First-principles data

crystal & symmetry & case & theory & remark & result \\
\hline
orthorhombic Ca4NiN3 & Amm2 & - & r2SCAN+rVV10 & - & mean atomic volume 18 Å³ per atom \\
tetragonal LuScSe2 & P4/mmm & - & r2SCAN & - & net magnetization 0.0 μ_B/atom \\
tetragonal InGa2PAs2 & I-4m2 & - & PET-OMat-S (machine-learned potential) & without LO-TO splitting & highest optical phonon frequency at Γ 321 1/cm \\
cubic Mg4Rh4Ir3P6 & Pm-3n & - & PBEsol & - & formation energy from the elements -0.8 eV per atom \\
tetragonal ZrGa3 & I4/mmm & using the TiGa3 cell parameters & PBEsol & - & theoretical electronic band gap 0.0 eV \\
trigonal GaAl2P2Sb & P3m1 & ε_[0001] = +2%, uniaxial & PBEsol & - & strain energy 3.559 meV per atom; longitudinal stress in uniaxial tension (+) or compression (−) 2.526 GPa \\
L12 ScAl3 & - & - & optB88-vdW & - & mean atomic volume 17 Å³ per atom \\
rhombohedral Ba2EuBiO6 & R-3 & - & r2SCAN+rVV10 & - & density 7.55 g/cc; formation energy with respect to competing phases -86 meV per atom; E_coh 5.21 eV per atom \\